Calculations on H<sub>i</sub> in Pd<sub>3</sub>Rb<sub>2</sub>Se<sub>4</sub> in Fddd with HSE06 yield an ε(+1/0) − E<sub>v</sub> of 1.08 eV and an E<sub>c</sub> − ε(+1/0) of 0.55 eV.
Calculations on Te<sub>i</sub> in BeCdTe<sub>2</sub> in I-42d with r2SCAN+rVV10 with HSE06 band edges yield an ε(+2/+1) − E<sub>v</sub> of 0.05 eV, an E<sub>c</sub> − ε(+2/+1) of 2.68 eV, an ε(+1/0) − E<sub>v</sub> of 0.39 eV, an E<sub>c</sub> − ε(+1/0) of 2.34 eV, an ε(0/-1) − E<sub>v</sub> of 2.35 eV and an E<sub>c</sub> − ε(0/-1) of 0.39 eV.
Calculations on v<sub>Sn</sub> in kesterite BeCu<sub>2</sub>Se<sub>4</sub>Sn with HSE06 yield an ε(+2/+1) − E<sub>v</sub> of 0.24 eV, an E<sub>c</sub> − ε(+2/+1) of 0.95 eV, an ε(-1/-2) − E<sub>v</sub> of 0.77 eV and an E<sub>c</sub> − ε(-1/-2) of 0.42 eV.
With HSE06, we obtain for v<sub>Ge</sub> in ordered Ge<sub>0.125</sub>Si<sub>0.875</sub> in P-43m an ε(+1/0) − E<sub>v</sub> of 0.00 eV, an E<sub>c</sub> − ε(+1/0) of 0.96 eV, an ε(0/-1) − E<sub>v</sub> of 0.82 eV and an E<sub>c</sub> − ε(0/-1) of 0.15 eV.
Calculations on Nb<sub>i</sub> in Mg<sub>3</sub>Nb<sub>2</sub>O<sub>8</sub> in Cmce with HSE06 yield an ε(+5/+4) − E<sub>v</sub> of 2.32 eV, an E<sub>c</sub> − ε(+5/+4) of 3.79 eV, an ε(+2/+1) − E<sub>v</sub> of 3.84 eV, an E<sub>c</sub> − ε(+2/+1) of 2.27 eV, an ε(+1/0) − E<sub>v</sub> of 4.87 eV and an E<sub>c</sub> − ε(+1/0) of 1.25 eV.
With r2SCAN+rVV10 with HSE06 band edges, we obtain for v<sub>P</sub> in AlK<sub>3</sub>P<sub>2</sub> in P-1 (on the 2i (0.41, 0.41, 0.96) site) (remark: further charges may be stable) an ε(+3/+2) − E<sub>v</sub> of 0.19 eV, an E<sub>c</sub> − ε(+3/+2) of 1.22 eV, an ε(+2/+1) − E<sub>v</sub> of 0.71 eV, an E<sub>c</sub> − ε(+2/+1) of 0.70 eV, an ε(+1/0) − E<sub>v</sub> of 1.36 eV and an E<sub>c</sub> − ε(+1/0) of 0.04 eV.
With r²SCAN, we obtain for Y<sub>Al</sub> in amorphous Al<sub>0.5</sub>N<sub>0.5</sub> (averaged over sites) (remark: the same calculation in HSE06 failed its lab check in oxides; a learned potential made the glass) an ε(+1/0) − E<sub>v</sub> of 0.11 eV and an ε(0/-1) − E<sub>v</sub> of 2.67 eV.
Calculations on Mg<sub>Y</sub> in CuO<sub>8</sub>W<sub>2</sub>Y in P-1 with HSE06 (remark: further charges may be stable) yield an ε(0/-1) − E<sub>v</sub> of 0.38 eV and an E<sub>c</sub> − ε(0/-1) of 1.98 eV.
With HSE06, we obtain for Au<sub>i</sub> in 2H-molybdenum disulfide (remark: further charges may be stable) an ε(+1/-1) − E<sub>v</sub> of 1.34 eV and an E<sub>c</sub> − ε(+1/-1) of 0.11 eV.
Calculations on the (N<sub>O</sub> + H<sub>i</sub>) complex in c-indium oxide with HSE06 yield an ε(+3/0) − E<sub>v</sub> of 1.09 eV and an E<sub>c</sub> − ε(+3/0) of 1.52 eV.
Calculations on the (F<sub>O</sub> + v<sub>Si</sub>) complex in quartz (silica) in P3<sub>2</sub>21 with HSE06 (remark: F_O–v_Si(-3) may not be converged) yield an ε(-2/-3) − E<sub>v</sub> of 4.87 eV and an E<sub>c</sub> − ε(-2/-3) of 2.92 eV.
With DD-RSH-CAM, we obtain for Zr on Sc's site in YSc3O6 in P21/m (site 2e at 0.68 0.25 0.01) an ε(+1/0) − E<sub>v</sub> of 5.39 eV and an E<sub>c</sub> − ε(+1/0) of 0.04 eV.
With HSE06, we obtain for Cu<sub>i</sub> in amorphous O<sub>0.4545</sub>Hf<sub>0.1818</sub>Si<sub>0.1818</sub>N<sub>0.1818</sub> (averaged over sites) (remark: this method failed its lab check in oxides; a learned potential made the glass) an ε(+1/-1) − E<sub>v</sub> of 3.27 eV and an E<sub>c</sub> − ε(+1/-1) of 1.12 eV.
Calculations on Br<sub>i</sub> in CsNiCl3-type cesium cadmium bromide with DD-RSH-CAM yield an ε(+1/0) − E<sub>v</sub> of 2.25 eV, an E<sub>c</sub> − ε(+1/0) of 3.48 eV, an ε(0/-1) − E<sub>v</sub> of 2.51 eV and an E<sub>c</sub> − ε(0/-1) of 3.22 eV.
Calculations on interstitial H in CaSc2TiO6 in R3 with r2SCAN with HSE06 band edges yield an ε(+1/0) − E<sub>v</sub> of 4.10 eV, an E<sub>c</sub> − ε(+1/0) of 1.11 eV, an ε(0/-1) − E<sub>v</sub> of 4.24 eV and an E<sub>c</sub> − ε(0/-1) of 0.97 eV.
With r²SCAN, we obtain for the (N<sub>i</sub> + O<sub>i</sub>) complex in 4H-silicon carbide (remark: N_i–O_i can rearrange into a lower defect; the host may rearrange around N_i–O_i(+1)) an ε(+2/+1) − E<sub>v</sub> of 0.14 eV and an ε(+1/-1) − E<sub>v</sub> of 1.16 eV.
With HSE06, we obtain for v<sub>As</sub> in As<sub>4</sub>Ba<sub>2</sub>Sr in Fdd2 (16b site (0.09, 0.33, 1.0)) (remark: further charges may be stable) an ε(+1/0) − E<sub>v</sub> of 1.16 eV and an E<sub>c</sub> − ε(+1/0) of 0.02 eV.
With r2SCAN+rVV10 with HSE06 band edges, we obtain for P<sub>S</sub> in copper(I) tetrathiomolybdate (Cu<sub>2</sub>MoS<sub>4</sub>) in P-42m an ε(+1/0) − E<sub>v</sub> of 0.23 eV, an E<sub>c</sub> − ε(+1/0) of 1.60 eV, an ε(0/-1) − E<sub>v</sub> of 1.19 eV and an E<sub>c</sub> − ε(0/-1) of 0.63 eV.
Calculations on F<sub>O</sub> in BiO<sub>4</sub>Sc in Cmmm (Wyckoff site 4g, x = 0.31, y = 0, z = 0) with HSE06 yield an ε(+1/0) − E<sub>v</sub> of 1.74 eV and an E<sub>c</sub> − ε(+1/0) of 0.01 eV.
Calculations on Al<sub>Te</sub> in amorphous O<sub>0.6667</sub>Te<sub>0.3333</sub> (averaged over sites) with HSE06 (remark: this method failed its lab check; a learned potential made the glass; the carrier often lies away from the defect) yield an ε(0/-1) − E<sub>v</sub> of 0.79 eV and an E<sub>c</sub> − ε(0/-1) of 3.13 eV.
Calculations on the (C<sub>Al</sub> + Zr<sub>Al</sub>) complex in alpha-alumina in R-3c with HSE06 (remark: C_Al–Zr_Al(-2) has rearranged away from the named sites; the host may rearrange around C_Al–Zr_Al(-2); C_Al–Zr_Al(-3) has rearranged away from the named sites; the host may rearrange around C_Al–Zr_Al(-3)) yield an ε(-2/-3) − E<sub>v</sub> of 5.89 eV and an E<sub>c</sub> − ε(-2/-3) of 2.21 eV.
With HSE06, we obtain for interstitial H in Sr2In2O5 in C2/m an ε(+1/0) − E<sub>v</sub> of 3.01 eV and an E<sub>c</sub> − ε(+1/0) of 0.02 eV.
Calculations on v<sub>Te</sub> in Ge<sub>3</sub>SeTe<sub>2</sub> in P-3m1 with HSE06 (remark: further charges may be stable) yield an ε(+2/0) − E<sub>v</sub> of 0.23 eV and an E<sub>c</sub> − ε(+2/0) of 0.19 eV.
Calculations on V on Mg's site in MgCN2 in R-3m with HSE06 yield an ε(+1/0) − E<sub>v</sub> of 1.87 eV, an E<sub>c</sub> − ε(+1/0) of 3.21 eV, an ε(0/-3) − E<sub>v</sub> of 4.63 eV and an E<sub>c</sub> − ε(0/-3) of 0.45 eV.
Calculations on Y vacancy in Y3InO6 in R-3 with r2SCAN with HSE06 band edges yield an ε(+2/+1) − E<sub>v</sub> of 0.90 eV, an E<sub>c</sub> − ε(+2/+1) of 4.30 eV, an ε(+1/0) − E<sub>v</sub> of 1.13 eV, an E<sub>c</sub> − ε(+1/0) of 4.07 eV, an ε(-2/-3) − E<sub>v</sub> of 2.29 eV and an E<sub>c</sub> − ε(-2/-3) of 2.91 eV.
With HSE06, we obtain for Al<sub>Mg</sub> in magnesium selenate (MgSeO<sub>4</sub>) in Cmcm (remark: further charges may be stable) an ε(+1/-1) − E<sub>v</sub> of 4.30 eV and an E<sub>c</sub> − ε(+1/-1) of 1.04 eV.
Calculations on Si<sub>Al</sub> in ordered Ga<sub>0.2</sub>Al<sub>0.8</sub>Sb in Imm2 (4d site at (0, 0.4, 0.0)) with r2SCAN+rVV10 with HSE06 band edges (remark: further charges may be stable) yield an ε(+1/-1) − E<sub>v</sub> of 1.38 eV and an E<sub>c</sub> − ε(+1/-1) of 0.22 eV.
With DD-RSH-CAM, we obtain for Si<sub>As</sub> in monoclinic zinc diarsenide (atomic position 4e: 0.39, 0.58, 0.72) an ε(0/-1) − E<sub>v</sub> of 0.03 eV and an E<sub>c</sub> − ε(0/-1) of 0.90 eV.
Calculations on Ca on Ga's site next to Mg on Ga's site in wurtzite GaN in P63mc with r²SCAN yield an ε(0/-1) − E<sub>v</sub> of 0.12 eV and an ε(-1/-2) − E<sub>v</sub> of 0.82 eV.
With DD-RSH-CAM, we obtain for H<sub>i</sub> in AgInO<sub>8</sub>S<sub>2</sub> in C2/m an ε(+1/-1) − E<sub>v</sub> of 5.20 eV and an E<sub>c</sub> − ε(+1/-1) of 1.88 eV.
Calculations on Ca<sub>Dy</sub> in dysprosium iodate (Dy(IO<sub>3</sub>)<sub>3</sub>) in P2<sub>1</sub>/c with r2SCAN with HSE06 band edges (remark: 4f levels left out) yield an ε(0/-1) − E<sub>v</sub> of 1.25 eV and an E<sub>c</sub> − ε(0/-1) of 3.65 eV.
Calculations on Zn vacancy in Ag2ZnSiS4 in Pmn21 with HSE06 yield an ε(-1/-2) − E<sub>v</sub> of 0.75 eV and an E<sub>c</sub> − ε(-1/-2) of 1.79 eV.